Calculated properties

Formula  Symmetry  Method  Result
tetragonal NaBSe$_{2}$  I-42d  DFT-HSE06  volume of the conventional unit cell 314.2 Å³; number of formula units Z 4
monoclinic zinc tin nitride  Cm  DFT (LDA)  volume of the conventional unit cell 105.3 Å³; number of formula units Z 2; volume per atom 13.17 Å³
2H-tantalum disulfide  P6$_{3}$/mmc  r2SCAN+rVV10  volume of the conventional unit cell (6 atoms) 116.3 Å³; volume per atom 19.38 Å³
Fe2Pd5  C2/c  EAM (force field)  volume of the conventional unit cell (28 atoms) 391.4 Å³; volume per atom 13.98 Å³
tetragonal Y$_{6}$Ru$_{4}$AgAu  I4/mmm  WC  volume of the conventional unit cell 482.9 Å³; number of atoms in the cell 24
orthorhombic Pb$_{3}$HfZr$_{2}$O$_{9}$  Cmmm  SevenNet-l3i5 (machine-learned potential)  volume of the conventional unit cell (30 atoms) 442.8 Å³; volume per atom 14.76 Å³
rhombohedral ScIn$_{3}$O$_{6}$  R3  DFT-r2SCAN  volume of the conventional unit cell (hexagonal axes, 30 atoms) 375.0 Å³
triclinic TiVMn$_{2}$S$_{8}$  P-1  r2SCAN+rVV10  volume of the conventional unit cell (12 atoms) 220.4 Å³; volume per atom 18.36 Å³
tetragonal ordered Sr$_{0.5}$Ca$_{0.5}$S  P4/mmm  PBEsol+D3  volume of the conventional unit cell 96.96 Å³; number of atoms in the cell 4; volume per atom 24.24 Å³
rhombohedral Sr$_{3}$ScP$_{3}$  R3c  r2SCAN+rVV10  volume of the conventional unit cell (hexagonal axes, Z = 6) 1069 Å³
cubic pyrochlore cadmium pyroniobate  -  DFT-r2SCAN  volume of the conventional unit cell 1121 Å³; number of atoms in the cell 88; volume per atom 12.74 Å³
Th3Ta2N7  I4/mmm  DFT-r2SCAN  volume of the conventional unit cell 335.0 Å³; number of formula units Z 2
cubic perovskite AlBiO$_{3}$  Pm-3m  DFT-PBEsol  volume of the conventional unit cell (Z = 1) 52.84 Å³
orthorhombic Li$_{2}$CdCl$_{4}$  Imma  DFT-r2SCAN  volume of the conventional unit cell 603.1 Å³; number of atoms in the cell 28; volume per atom 21.54 Å³
monoclinic Zn$_{3}$SO$_{2}$  Pm  DFT-r2SCAN  volume of the conventional unit cell 168.8 Å³; number of atoms in the cell 12
cubic La$_{6}$YSe$_{8}$  Fm-3m  r2SCAN+rVV10  volume of the conventional unit cell (60 atoms) 1766 Å³; volume per atom 29.43 Å³
MgNiH3  Pm-3m  DFT-r2SCAN  volume of the conventional unit cell 36.40 Å³; number of formula units Z 1
orthorhombic Ag$_{2}$ZnSiS$_{2}$Te$_{2}$  Fmm2  PET-OMAD-S (machine-learned potential)  volume of the conventional unit cell (Z = 4) 782.1 Å³
hcp palladium  -  PET-OMAD-S (machine-learned potential)  volume of the conventional unit cell 29.20 Å³; number of atoms in the cell 2
B-type scandium oxide  -  DFT-r2SCAN  volume of the conventional unit cell (30 atoms) 332.1 Å³; volume per atom 11.07 Å³
cubic Ba$_{2}$MgSeO$_{6}$  Fm-3m  r2SCAN+D4  volume of the conventional unit cell 501.7 Å³; number of atoms in the cell 40
rhombohedral ordered Cd$_{0.5}$Hg$_{0.5}$Se$_{0.25}$Te$_{0.75}$  R3m  DFT-r2SCAN  volume of the conventional unit cell (hexagonal axes, 24 atoms) 812.0 Å³
orthorhombic tungsten trioxide  Cmcm  DFT-PBEsol  volume of the conventional unit cell 223.5 Å³; number of atoms in the cell 16
PtPdNi2Si4  Pm  PET-OMat-S (machine-learned potential)  volume of the conventional unit cell 109.9 Å³; number of formula units Z 1
cubic Mn$_{3}$Co$_{5}$  Im-3m  PET-OMat-S (machine-learned potential)  volume of the conventional unit cell 185.9 Å³; number of atoms in the cell 16; volume per atom 11.62 Å³
orthorhombic ordered Ga$_{0.5}$Al$_{0.5}$P$_{0.25}$Sb$_{0.75}$  Fmm2  MS2  volume of the conventional unit cell 848.7 Å³; number of atoms in the cell 32
rhombohedral SrZn(CO$_{3}$)$_{2}$  R-3  r2SCAN+rVV10  volume of the conventional unit cell (hexagonal axes) 342.0 Å³; number of atoms in the cell 30
orthorhombic LiCaSi$_{2}$  Pnma  r2SCAN+rVV10  volume of the conventional unit cell (16 atoms) 319.8 Å³
tetragonal Ba$_{4}$AsTe$_{2}$I  I4/mmm  LAK  volume of the conventional unit cell 713.2 Å³; number of formula units Z 2
orthorhombic calcium metagermanate perovskite  -  r2SCAN0  volume of the conventional unit cell (Z = 4) 202.2 Å³; volume per atom 10.11 Å³
cubic Nb$_{2}$TiMo  Fm-3m  DFT-PBEsol  volume of the conventional unit cell (16 atoms) 263.8 Å³
cubic Ca$_{2}$Rh  Fm-3m  r2SCAN+rVV10  volume of the conventional unit cell (12 atoms) 320.4 Å³